DFT results

DFT (r2SCAN) run on amorphous iron-niobium-silicon (73 at.% Fe, 10 at.% Nb and 17 at.% Si) (remark: a learned potential made the glass) finished: density d = 7.28 g/cc
DFT (r2SCAN) run on AlTi₄Se₈ (space group F-43m, no. 216) finished: ρ_calc = 4.89 g/cc
DFT (r2SCAN) run on TlBa3F9 (space group R-3m) finished: ρ_calc = 5.70 g/cc, E_coh = 4.76 eV/atom
r²SCAN+rVV10 run on MgGa4 (space group P-3m1) finished: ρ_calc = 5.49 g/cc, energy above the lowest-energy combination of other phases = 169 meV atom⁻¹, E_coh = 2.72 eV/atom, density of states at the Fermi level = 0.34 per eV per atom
DFT (r2SCAN) run on Sm₂Mn₂Fe₁₅ (space group R-3m, no. 166) finished: ρ_calc = 7.68 g/cc
DFT (r2SCAN) run on FeB₂ (space group Pnma, no. 62) finished: ρ_calc = 6.06 g/cc, energy above the lowest-energy combination of other phases = 40 meV atom⁻¹, E_coh = 5.82 eV/atom
DFT (r2SCAN) run on amorphous Ca60Al40 (remark: a learned potential made the glass) finished: density d = 1.87 g/cc
DFT (r2SCAN) run on PbO₂ (space group R-3m, no. 166) finished: ρ_calc = 9.75 g/cc, E_coh = 3.69 eV/atom, density of states at the Fermi level = 0.009 per eV per atom; vs observed: PbO2 (P42/mnm): density 9.3 g/cm³ (specific gravity), cohesive energy 3.34 eV per atom (heats of formation)
DFT (r2SCAN) run on Lu3Al (space group P63/mmc) finished: ρ_calc = 9.30 g/cc, energy above the lowest-energy combination of other phases = 27 meV atom⁻¹, E_coh = 4.36 eV/atom, density of states at the Fermi level = 1.04 per eV per atom
DFT (r2SCAN) run on Co₄Sc₃GaCr₄O₁₆ (space group P2, no. 3) finished: ρ_calc = 4.96 g/cc, energy above the lowest-energy combination of other phases = 35 meV atom⁻¹, E_coh = 5.75 eV/atom
DFT (r2SCAN) run on CsZr₅O₂N₄ (space group P-3m1, no. 164) finished: ρ_calc = 6.93 g/cc, energy above the lowest-energy combination of other phases = 115 meV atom⁻¹, E_coh = 6.62 eV/atom, density of states at the Fermi level = 0.33 per eV per atom
DFT (r2SCAN) run on Zn₂Co₂N (space group P4/mmm, no. 123) finished: ρ_calc = 7.907 g/cc, mean nearest-neighbor separation = 2.044 Å, mean nearest-neighbour (NN) distance of cobalt for a coordination number of 2 = 1.867 Å, mean nearest-neighbour (NN) distance of zinc for a coordination number of 2 = 2.309 Å
DFT (r2SCAN) run on LiZnGa (space group P63/mmc) finished: ρ_calc = 5.06 g/cc, E_coh = 2.20 eV/atom, density of states at the Fermi level = 0.23 per eV per atom
r²SCAN+rVV10 run on CrGeTe₃ (space group Fdd2, no. 43) finished: ρ_calc = 6.00 g/cc, energy above the lowest-energy combination of other phases = 81 meV atom⁻¹, E_coh = 3.28 eV/atom; vs observed: CrGeTe3 (trigonal, R-3): density 6.091 g/cm³ (293 K, calculated from X-ray cell)
r²SCAN+rVV10 run on In₂SnSe (space group P-3m1, no. 164) finished: ρ_calc = 5.88 g/cc, energy above the lowest-energy combination of other phases = 154 meV atom⁻¹, E_coh = 3.05 eV/atom, density of states at the Fermi level = 0.21 per eV per atom
DFT (r2SCAN) run on Lu₂C₃N₆ (space group C2/m, no. 12) finished: ρ_calc = 5.895 g/cc, mean nearest-neighbor separation = 1.414 Å, lattice constant a = 14.04 Å, unit-cell parameter b = 3.672 Å, lattice parameter c = 5.161 Å, β (conventional cell) = 95.81 degrees
DFT (r2SCAN) run on Mg₂RhSb (space group Fm-3m, no. 225) finished: ρ_calc = 6.21 g/cc, E_coh = 3.08 eV/atom, density of states at the Fermi level = 0.356 per eV per atom
DFT (r2SCAN) run on AcN₂ (space group P3₁21, no. 152) finished: ρ_calc = 8.79 g/cc, energy above the lowest-energy combination of other phases = -67 meV atom⁻¹, E_coh = 5.30 eV/atom, density of states at the Fermi level = 0.49 per eV per atom
DFT (r2SCAN) run on Ni2GaAl3As2 (space group P3m1), no spin finished: ρ_calc = 4.84 g/cc, E_coh = 3.91 eV/atom, density of states at the Fermi level = 0.326 per eV per atom
DFT (PBEsol) run on MnAu3S4 (space group I-42m) finished: ρ_calc = 7.947 g/cc, mean nearest-neighbor separation = 2.255 Å, lattice constant a = 5.530 Å, lattice parameter c = 10.58 Å, mean nearest-neighbour (NN) distance of gold for a coordination number of 4 = 2.441 Å
DFT (r2SCAN) run on Ni₃Rh₄ (space group I4/mmm, no. 139) finished: ρ_calc = 11.03 g/cc, energy above the lowest-energy combination of other phases = 50 meV atom⁻¹, E_coh = 5.05 eV/atom, density of states at the Fermi level = 1.22 per eV per atom
DFT (r2SCAN) run on CrB-type MnB finished: ρ_calc = 6.54 g/cc, energy above the lowest-energy combination of other phases = 11 meV atom⁻¹, E_coh = 5.17 eV/atom, density of states at the Fermi level = 0.31 per eV per atom; vs observed: MnB (Pnma): density 6.2 g/cm³ (288 K)
r²SCAN+rVV10 run on CrMnAsF (space group Pmmn) finished: ρ_calc = 5.83 g/cc, energy above the lowest-energy combination of other phases = 108 meV atom⁻¹, E_coh = 4.00 eV/atom, density of states at the Fermi level = 0.30 per eV per atom
DFT (r2SCAN) run on AsSAt (space group P2₁/m, no. 11) finished: ρ_calc = 5.372 g/cc, mean nearest-neighbor separation = 2.531 Å, lattice constant a = 6.818 Å, unit-cell parameter b = 3.944 Å, lattice parameter c = 7.302 Å, β (conventional cell) = 93.51 degrees
DFT (r2SCAN) run on Dy4Rh7Ge6 (space group Im-3m) finished: ρ_calc = 10.34 g/cc, energy above the lowest-energy combination of other phases = -41 meV atom⁻¹, density of states at the Fermi level = 0.52 per eV per atom
DFT (r2SCAN) run on KSc2HfTaN5 (space group R3m) finished: ρ_calc = 7.47 g/cc, energy above the lowest-energy combination of other phases = 67 meV atom⁻¹, E_coh = 6.40 eV/atom, density of states at the Fermi level = 0.16 per eV per atom
DFT (r2SCAN) run on V₂Ru₃In (space group P-3m1, no. 164) finished: ρ_calc = 9.99 g/cc, energy above the lowest-energy combination of other phases = 71 meV atom⁻¹, E_coh = 5.34 eV/atom, density of states at the Fermi level = 0.72 per eV per atom
DFT (PBEsol) run on CuNiO2 (space group Pmmm) finished: ρ_calc = 7.181 g/cc, mean nearest-neighbor separation = 2.072 Å, lattice constant a = 2.925 Å, unit-cell parameter b = 2.936 Å, lattice parameter c = 4.153 Å, ⟨d⟩ from the Cu site to its 6 NNs = 2.074 Å
DFT (r2SCAN) run on Ta₆Nb₂C₅As₄ (space group P2/m, no. 10), no spin finished: ρ_calc = 11.04 g/cc, E_coh = 7.04 eV/atom, density of states at the Fermi level = 0.32 per eV per atom
DFT (r2SCAN) run on amorphous cobalt-germanium-boron (75 at.% Co, 8 at.% Ge and 17 at.% B) (remark: a learned potential made the glass) finished: volumetric mass density = 8.437 g/cc, CN_avg = 12.105, mean bond distance = 2.426 Å, formation energy per atom = 0.047 eV/atom
DFT (r2SCAN) run on CuGa₂Si₂ (space group Cmcm, no. 63) finished: ρ_calc = 4.83 g/cc, energy above the lowest-energy combination of other phases = 39 meV atom⁻¹, E_coh = 3.80 eV/atom, density of states at the Fermi level = 0.20 per eV per atom
DFT (r2SCAN) run on Zn₂Mn₃Cr₄GeSe₃S₅ (space group P31m, no. 157) finished: ρ_calc = 5.12 g/cc, energy above the lowest-energy combination of other phases = 178 meV atom⁻¹, E_coh = 3.60 eV/atom, density of states at the Fermi level = 0.25 per eV per atom